Simulation summary

crystal; space group; theory; g(EF) [per eV per atom]
CaAg4Ge2; Cmmm; r2SCAN; 0.31
orthorhombic intermetallic Fe2Pd8Au; Immm; r2SCAN; 0.46
SrZn4Ga2; Cmmm; r2SCAN; 0.27
cubic CePu2O4 (cerium plutonium oxide); Fd-3m; r2SCAN+U; 0.48
hexagonal intermetallic LaCuZn; P-6m2; r2SCAN; 0.78
orthorhombic La3Zn3Si2 (lanthanum zinc silicide); Cmcm; r2SCAN; 0.52
hexagonal Sc2NiAs2 (scandium nickel arsenide); P63/mmc; r2SCAN; 0.25
hexagonal PrIr3B2 (praseodymium iridium boride); P6/mmm; r2SCAN; 0.39
trigonal K9O2Br3F; P-3m1; r2SCAN+rVV10; 0.11
rhombohedral intermetallic Na2Ag3Zn; R-3m; r2SCAN; 0.27
orthorhombic ordered V3Ga0.75Al0.25; Pmmm; r2SCAN; 0.71
orthorhombic intermetallic Ca6Pd2Ga; Immm; r2SCAN; 0.58
orthorhombic intermetallic La3Pt5Al6; Pmmn; r2SCAN; 0.53
HfCr2Ga4; I4/mmm; r2SCAN; 0.24
orthorhombic intermetallic La2Zn5In3; Ibam; r2SCAN; 0.30
tetragonal Ba2RhBiN (barium rhodium bismuth nitride); P4/mmm; r2SCAN+rVV10; 0.39
AgZn4Al7; P-3m1; r2SCAN; 0.31
hexagonal NiNb3S6 (nickel niobium sulfide); P6322; r2SCAN; 0.37
cubic LuB12 (lutetium boride); Fm-3m; r2SCAN; 0.072
Sr3Ir4Ga4; I-43m; r2SCAN; 0.50
monoclinic intermetallic Pt6Cu3Al; P21/m; r2SCAN; 0.59
Ca3Pt2; R-3; r2SCAN; 0.38
orthorhombic intermetallic Ca12Cu5In; Immm; r2SCAN; 0.70
rhombohedral intermetallic Mg4Ag3; R-3; r2SCAN; 0.28
monoclinic intermetallic CaMg14Ti; Pm; r2SCAN; 0.39
monoclinic Er5Co4Si14 (erbium cobalt silicide); P21/c; r2SCAN; 0.29
orthorhombic La3AuN (lanthanum gold nitride); Ima2; r2SCAN+rVV10; 0.65
tetragonal intermetallic TiCrPd14; P4/mmm; r2SCAN; 1.12
MnSbS3; Pnma; r2SCAN+rVV10; 0.093
orthorhombic intermetallic HfCoRhPt; Pmmm; r2SCAN; 0.38
monoclinic intermetallic Sc5Cu2; C2/c; r2SCAN; 0.84
orthorhombic BaBi2O5 (barium bismuth oxide); Cmcm; r2SCAN; 0.055